Computed values

* Mg2Cu2In (P4/mbm, No. 127): DFT-r2SCAN spectral width of the indefinite-permittivity range 0.00 eV, mean imaginary part of the interband dielectric function from 800 to 2500 nm 62
* CaLa3Rh8 (R3m): DFT-r2SCAN bare intraband plasma frequency ħω_p 3.73 eV, smallest eigenvalue of the unscreened plasma frequency tensor 3.56 eV, lowest bulk plasmon energy 10.19 eV, Q_LSP (−ε′/ε″) at 633 nm 0.47, percentage of solar radiation absorbed by an opaque slab 37 %, T_lum (film thickness 10 nm) 24 %
* Ni3Ti-type ZrPd3: DFT-r2SCAN single-crystal elastic constant C11 314 GPa, single-crystal elastic constant C12 130 GPa, single-crystal elastic constant C13 120 GPa, single-crystal elastic constant C33 319 GPa, single-crystal elastic constant C44 72.5 GPa
* Sr4GeSeI2 (P2/m, No. 10): DFT-r2SCAN a-axis lattice constant 8.006 Å, unit-cell parameter b 4.655 Å, lattice parameter c 8.341 Å, theoretical density 4.267 g cm⁻³, nearest-neighbor distance averaged over all atoms 3.183 Å, lattice parameter β (conventional cell) 108.8 °